r2SCAN with HSE06 band edges predicts that interstitial Li in SiC [P63mc] has a (+1/0) thermodynamic transition level above the valence band edge of 2.80 eV and a donor ionization energy (+1/0) of 0.07 eV.

SevenNet-l3i5 (machine-learned potential) predicts that KHg₂BSe₂S₂ [Pmn2₁, no. 31] has a Hill shear modulus of 10.64 GPa, a Young's modulus (Voigt–Reuss–Hill average) of 29.14 GPa, a ν (Hill average) of 0.370, a polycrystalline longitudinal elastic wave velocity v_l of 3.038 km s⁻¹, a transverse wave speed c_T in a polycrystalline solid of 1.381 km s⁻¹ and a Debye characteristic temperature from elastic data of 158.4 K.

r2SCAN+rVV10 gives C₁₈H₈Cl₂CuI₂N₂O₂ [P2₁/c, no. 14] an average QTAIM charge of Cl of -0.26 e.

r2SCAN with spin–orbit coupling predicts that holes in Y₂Cl₃ [C2/m, no. 12] (remark: The undoped crystal's own electrons and holes change the coefficient by 10 μV/K or more up to 10¹⁸ per cm³ at 600 K and up to 10²⁰ at 900 K, and the second set's often at heavier doping and lower temperature too. Those values, of which some even have their sign reversed, hang on the gap, and on giving electrons and holes the same relaxation time. r2SCAN usually makes a gap too narrow. HSE06 gives these bands a gap of 1.22 eV) has a thermoelectric power (TEP) at room temperature with doping of 1e+18 per cubic centimetre of 704 uV/K, a thermoelectric power (TEP) at room temperature with doping of 1e+19 per cubic centimetre of 506 uV/K, a thermoelectric power (TEP) at room temperature with doping of 1e+20 per cubic centimetre of 308 uV/K and a thermoelectric power (TEP) at room temperature with doping of 1e+21 per cubic centimetre of 117 uV/K.

r2SCAN with HSE06 band edges gives a Ge vacancy in Zn₂Ge₂AsP₃ [C2, no. 5] (defect formation energy minimized over growth conditions) a defect formation energy ΔH_D,q (q = +2, E_F = E_V) of 1.62 eV, a defect formation energy ΔH_D,q (q = 0, E_F = E_V) of 1.64 eV, a defect formation energy ΔH_D,q (q = -1, E_F = E_V) of 3.26 eV, a defect formation energy ΔH_D,q (q = -2, E_F = E_V) of 4.61 eV and a defect formation energy ΔH_D,q (q = -3, E_F = E_V) of 6.27 eV.

r2SCAN+rVV10 predicts that C12H22N4O2 [Fdd2] has a V/N of 8.3 Å³/atom.

r2SCAN+rVV10 with HSE06 band edges gives rhombohedral bismuth(011̄2) on an orthorhombic BaSiN₂(010) substrate (remark: this method failed a lab check: a barrier's change between two metals on one substrate) an electron injection barrier of 3.66 eV and a hole injection barrier of 0.474 eV.

PET-MAD-S 1.6 (machine-learned potential) gives Sn₂O [P3̄m1, no. 164] a lowest Γ-point phonon frequency excluding acoustic modes (imaginary reported as negative) of -215.3 cm^-1.